- Fe2Pt3Al [Cmmm], spins alternating (100) planes: MS0 (remark: doubtful: it includes the strain energy of another functional's geometry) energy difference E − E(FM start) 83.27 meV per Fe atom
- F$_2$FeS$_6$ [P$\bar{1}$, No. 2], nonmagnetic calculation: r2SCAN+rVV10 energy difference E − E(FM start) 1687 meV per Fe atom